Calculated properties

DFT (PBEsol) gives ZrHfS4 (zirconium hafnium sulfide) in R-3m, rhombohedral a unit cell volume (hexagonal axes, 18 atoms) of 329.0 Å³. r2SCAN+rVV10 predicts that MgRb2S4Si in I-42d, tetragonal has a unit cell volume of 779.5 Å³ and a number of formula units Z of 4. r2SCAN+rVV10 predicts that RbTh2Sb3 (rubidium thorium antimonide) in P-3m1, trigonal has a unit cell volume of 223.4 Å³ and a number of formula units Z of 1. SevenNet-0 (machine-learned potential) predicts that Pb2SrF6 in I4/mmm has a volume of the unit cell of 338.8 Å³ and a number of formula units Z of 2. r2SCAN+U+rVV10 gives K2Ni7O14 in R-3 a unit cell volume (hexagonal axes, Z = 3) of 890.8 Å³ and a volume per atom of 12.91 Å³. r2SCAN meta-GGA gives BaBiMgO6Ta in F-43m, cubic a conventional cell volume (40 atoms) of 518.8 Å³. r2SCAN+D3(BJ) predicts that Be2F3I in Cm, monoclinic has a cell volume of 228.6 Å³ and a number of formula units Z of 2. r2SCAN meta-GGA gives the Ba-Ca-Cu-Ga compound BaCaCuGa in R3m, rhombohedral a unit-cell volume (hexagonal axes) of 393.3 Å³ and a number of formula units Z of 3.